Formula	Space group	Case	Functional	Remark	Result
wurtzite BeSe	-	-	r2SCAN	signs depend on the cell's orientation	electronic contribution to the Pockels coefficient r33 -0.69 pm/V; electronic contribution to the Pockels coefficient r51 0.18 pm/V
BaSb2F12	P-1	scheme: MBD-FI, parts: layers	HSE06+MBD-FI (on r2SCAN+rVV10's structures)	-	HSE06+MBD-FI exfoliation energy 7.0 meV/Å^2
cesium lead scandium iodide CsPbScI6	P312	-	r2SCAN+rVV10	-	hull distance 62 meV/atom; E_coh per atom 3.11 eV atom⁻¹; ρ_calc 4.32 g cm⁻³; ΔE_f with SOC -1.203 eV atom⁻¹
C10H21ClCuN3Si	P-1	-	r2SCAN+rVV10	-	principal EFG component V_zz at the Cl site 10.7 ×10²¹ V/m²; quadrupole asymmetry parameter for chlorine 0.07; size of the Cl NMR quadrupolar coupling C_Q 21.2 MHz; frequency of the uppermost Cl NQR line 10.6 MHz
Ni3Pt4Cu	Pmma	-	r2SCAN+SOC	-	spin contribution to the magnetization 0.45 T
Cu3MoO3F3	R3	-	r2SCAN	-	Fröhlich coupling constant α for electrons 1.40; stabilisation energy of the electron polaron 46 meV; e⁻ polaron eff. mass 1.4 mₑ; Fröhlich polaron coupling constant for holes 2.92; polaron binding energy for holes 100 meV; m_pol (holes) 10 mₑ
intermetallic HfZr2Rh	Cmcm	-	r2SCAN	-	size of the Zr NMR quadrupolar coupling C_Q 20.3 MHz; frequency of the uppermost Zr NQR line 5.47 MHz; principal EFG component V_zz at the Rh site 11.6 ×10²¹ V/m²; quadrupole asymmetry parameter for rhodium 0.26
LiTlF4	I41/a	-	r2SCAN	-	principal EFG component V_zz at the F site -8.09 ×10²¹ V/m²; quadrupole asymmetry parameter for fluorine 0.81
strontium tin phosphide SrSn2P2	R-3m	-	r2SCAN+rVV10	-	ε_2 at 0.5 eV excluding the intraband (Drude) term 1.6; ε_2 at 0.75 eV excluding the intraband (Drude) term 3.5; ε_2 at 1 eV excluding the intraband (Drude) term 5.9; ε_2 at 1.25 eV excluding the intraband (Drude) term 10; ε_2 at 1.5 eV excluding the intraband (Drude) term 14; ε_2 at 2 eV excluding the intraband (Drude) term 12
bismuth indium sulfide BiInS	C2/m	-	HSE06+SOC	-	intrinsic conductivity per unit relaxation time (σ/τ) at room temperature 0.00083 ×10¹⁸ per Ω m s; intrinsic conductivity per unit relaxation time (σ/τ) at T = 600 K 0.12 ×10¹⁸ per Ω m s; intrinsic conductivity per unit relaxation time (σ/τ) at T = 900 K 0.77 ×10¹⁸ per Ω m s
Sc5SbTe5	Cm	nonmagnetic calculation	r2SCAN	-	volume 27.4 A^3/atom
La3ScGe3	P-62m	-	r2SCAN	the magnetic order is undecided	magnetization M 0.03 μ_B/atom
ordered ZnTe0.8Se0.2(10-10) surface	P3m1	terminated by Zn5Te5 over Zn5Te3Se2, from the bulk band edges	r2SCAN+rVV10	-	surface electron affinity (EA) 4.30 eV
rubidium calcium lead chloride Rb2CaPbCl6	P21/c	-	r2SCAN+rVV10	-	ΔE(VB1–VB2) 0.00 eV
rubidium uranium tantalum oxide RbUTaO6	Imma	-	r2SCAN	-	hull distance 22 meV/atom; E_coh per atom 6.53 eV atom⁻¹; ρ_calc 6.38 g cm⁻³; ΔE_f with SOC -3.088 eV atom⁻¹
palladium telluride Pd7Te	Fm-3m	-	r2SCAN	-	single-crystal elastic constant C11 181 GPa; single-crystal elastic constant C12 161 GPa; single-crystal elastic constant C44 49.3 GPa